We ran DFT-HSE06 on MgCuF4 (P21/c) and found that its wavenumber of the lowest-lying optical phonon at the Brillouin zone centre (negative if imaginary) is 88.87 cm^-1.
When Ag2ZnSiO4 (Pc) (+1% uniaxial strain along [001], other dimensions held) is calculated with PET-MAD-S 1.6 (machine-learned potential), the wavenumber of the lowest-lying optical phonon at the Brillouin zone centre (negative if imaginary) is 41.83 cm^-1.
We ran SevenNet-0 (machine-learned potential) on Sc$_2$Se$_3$ (scandium(III) selenide) (Pnma) ((001) plane strained biaxially by +3%) and found that its wavenumber of the lowest-lying optical phonon at the Brillouin zone centre (negative if imaginary) is 14.62 cm^-1.
We ran DFT-r2SCAN on HgBe$_3$S$_2$Se$_2$ (Pmm2) ((001) plane strained biaxially by +0.8%) and found that its wavenumber of the lowest-lying optical phonon at the Brillouin zone centre (negative if imaginary) is 30.30 cm^-1, its average high-frequency dielectric constant is 6.260 and its static refractive index n(0) averaged over directions is 2.502.
When TaNbRu3Co3 (P4mm) is calculated with DFT-PBEsol, the wavenumber of the lowest-lying optical phonon at the Brillouin zone centre (negative if imaginary) is 125.1 cm^-1, the basal-plane resistivity due to electron-phonon scattering at room temperature is 23.63 μΩ cm, the c-axis electron-phonon resistivity at room temperature is 33.75 μΩ cm, the electron-phonon coupling parameter is 0.616 and the electron mean free path λ (300 K) is 4.190 nm.
When LaAu$_2$Zn$_2$ (I4/mmm) (uniaxially strained by +1% along [001]) is calculated with DFT-PBEsol, the wavenumber of the lowest-lying optical phonon at the Brillouin zone centre (negative if imaginary) is 58.24 cm^-1.
When Sr$_2$CuO$_3$ (distrontium cuprate) (Immm) (+2% biaxial strain in (010), no Poisson relaxation) is calculated with DFT-r2SCAN, the wavenumber of the lowest-lying optical phonon at the Brillouin zone centre (negative if imaginary) is 113.0 cm^-1.
We ran DFT-r2SCAN on ZnGeN$_2$ (zinc germanium nitride) (R-3m) and found that its wavenumber of the lowest-lying optical phonon at the Brillouin zone centre (negative if imaginary) is 95.68 cm^-1, its lattice thermal conductivity at room temperature, averaged over x, y and z is 6.877 W/(m K), its lattice thermal conductivity κ$_⊥$ (normal to c) at room temperature is 8.123 W/(m K) and its directionally averaged lattice thermal conductivity at room temperature without isotope scattering is 7.001 W/(m K).
When Rb2AuH5 (I4mm) (+2.4% biaxial strain in the (001) plane) is calculated with DFT-PBEsol, the wavenumber of the lowest-lying optical phonon at the Brillouin zone centre (negative if imaginary) is 59.07 cm^-1.
We ran DFT-PBEsol on CuInSe$_2$ (copper indium diselenide) (P-4m2) ((001) plane strained biaxially by +3%) and found that its wavenumber of the lowest-lying optical phonon at the Brillouin zone centre (negative if imaginary) is 50.04 cm^-1, its lattice thermal conductivity at room temperature, averaged over x, y and z is 7.565 W/(m K), its lattice thermal conductivity κ$_⊥$ (normal to c) at room temperature is 8.178 W/(m K), its κ$_L$,c(300 K) is 6.341 W/(m K) and its directionally averaged lattice thermal conductivity at room temperature without isotope scattering is 7.625 W/(m K). In experiments on unstrained CuInSe2 (chalcopyrite, I-42d), the thermal conductivity is 3.7 W/(m K) (300 K) and the thermal conductivity is 0.086 W/(cm K).
When Ti$_5$Al$_2$ (C2/m) (pressurized to 6 GPa) is calculated with DFT-HSE06, the wavenumber of the lowest-lying optical phonon at the Brillouin zone centre (negative if imaginary) is 175.5 cm^-1.
When SrSnSe2 (R-3m) is calculated with DFT-PBEsol, the wavenumber of the lowest-lying optical phonon at the Brillouin zone centre (negative if imaginary) is 60.20 cm^-1.